First-principles data

Q: What does r2SCAN+U shifted to the HSE06 gap give for Na3LiZnFeO6 (C2)?
A: The theoretical absorption onset energy minus bandgap is 0.02 eV, the direct-transition absorption onset at α = 10 × 10⁴ cm⁻¹ is 1.27 eV, the direct-transition absorption coefficient α(589 nm) is 17 per μm and the ideal PCE at 0.5 μm absorber thickness (direct transitions only) is 32.4 %.

Q: What does r2SCAN shifted to the HSE06 gap give for PdAuF$_{6}$ (P$\bar{1}$)?
A: The theoretical absorption onset energy minus bandgap is 0.51 eV, the direct-transition absorption onset at α = 10 × 10⁴ cm⁻¹ is 2.35 eV, the direct-transition absorption coefficient α(589 nm) is 0.00 per μm and the ideal PCE at 0.5 μm absorber thickness (direct transitions only) is 13.1 %.

Task: estimate the r2SCAN shifted to the HSE06 gap with spin–orbit coupling result for LaYTe$_{3}$ (Pnma).
Answer: theoretical absorption onset energy minus bandgap 0.59 eV, direct-transition absorption onset at α = 10 × 10⁴ cm⁻¹ 2.00 eV, direct-transition absorption coefficient α(589 nm) 11 per μm and ideal PCE at 0.5 μm absorber thickness (direct transitions only) 7.8 %

Q: What does r2SCAN shifted to the HSE06 gap give for Sr2BiCuO6 (C2/m)?
A: The theoretical absorption onset energy minus bandgap is 0.53 eV, the direct-transition absorption onset at α = 10 × 10⁴ cm⁻¹ is 2.82 eV, the direct-transition absorption coefficient α(589 nm) is 0.00 per μm and the ideal PCE at 0.5 μm absorber thickness (direct transitions only) is 8.7 %.

Q: What does r2SCAN+rVV10 shifted to the HSE06 gap give for Na$_{4}$Ac$_{3}$PuS$_{8}$ (R$\bar{3}$m)?
A: The theoretical absorption onset energy minus bandgap is 0.30 eV, the direct-transition absorption onset at α = 10 × 10⁴ cm⁻¹ is 4.33 eV, the direct-transition absorption coefficient α(589 nm) is 0.00 per μm and the ideal PCE at 0.5 μm absorber thickness (direct transitions only) is 2.9 %.

Q: What does r2SCAN+U shifted to the HSE06 gap give for Sr$_{2}$CrHfO$_{6}$ (I4/m)?
A: The theoretical absorption onset energy minus bandgap is 0.75 eV, the direct-transition absorption onset at α = 10 × 10⁴ cm⁻¹ is 3.39 eV, the direct-transition absorption coefficient α(589 nm) is 0.011 per μm and the ideal PCE at 0.5 μm absorber thickness (direct transitions only) is 6.6 %.

Q: What does r2SCAN shifted to the HSE06 gap give for NaTlBaO3 (C2/c)?
A: The theoretical absorption onset energy minus bandgap is 0.32 eV, the direct-transition absorption onset at α = 10 × 10⁴ cm⁻¹ is 3.51 eV, the direct-transition absorption coefficient α(589 nm) is 0.00 per μm and the ideal PCE at 0.5 μm absorber thickness (direct transitions only) is 7.8 %.

Task: estimate the r2SCAN shifted to the HSE06 gap result for TlNi2S3 (P-3m1).
Answer: theoretical absorption onset energy minus bandgap 0.02 eV, direct-transition absorption onset at α = 10 × 10⁴ cm⁻¹ 1.40 eV, direct-transition absorption coefficient α(589 nm) 53 per μm and ideal PCE at 0.5 μm absorber thickness (direct transitions only) 30.5 %